Simulation summary

CuIn2Pd4Sr (#166) / r²SCAN / elastic constant (C11): 140 GPa / elastic constant (C12): 97.9 GPa / elastic constant (C13): 50.5 GPa / elastic constant (C33): 77.7 GPa / elastic constant (C44): 17.3 GPa / elastic constant (C14): -16.4 GPa
Sc4PBr6 (Pbam) / r²SCAN+rVV10 / states at the Fermi level per eV per atom of its element (Sc 3d): 0.57 / states at the Fermi level per eV per atom of its element (P 3p): 0.017 / states at the Fermi level per eV per atom of its element (Br 4p): 0.024
Ba3Pd2Zn2 (#71) / r²SCAN / phonon energy below which half of the resistivity at 77 K lies: 7.2 meV
BaCa2SrTe4 (#10) / r²SCAN+rVV10 shifted to the HSE06 gap / calculated onset above band gap: 0.80 eV / onset of direct absorption at 10 per μm: 3.18 eV / direct absorption at 589 nm: 0.00 per μm / efficiency of an ideal solar cell 0.5 μm thick by direct absorption: 4.2 %
LaRu2Si (#63) / r²SCAN (remark: metallic, and in good metals electrons carry most of the heat) / bulk over shear modulus: 2.78 / longitudinal sound speed: 5.10 km/s / transverse sound speed: 2.51 km/s / mean sound speed: 2.82 km/s / Debye temperature: 315 K / minimum lattice thermal conductivity: 0.79 W/(m K)
BaKS4Ta (#11) / r²SCAN+rVV10 / band centre from the valence band top (filled shells, S 3p): -1.55 eV
BeK4P2 (#166), Be interstitial (Be_i), in the growth regime where the defect forms most readily / r²SCAN+rVV10 with HSE06 band edges / formation energy with Fermi level at valence band top (charge +2): -0.01 eV / formation energy with Fermi level at valence band top (charge 0): 2.62 eV
BaAg2Ga5 (Immm) / r²SCAN / width of hyperbolic range: 0.00 eV / mean interband ε2 from 800 to 2500 nm: 47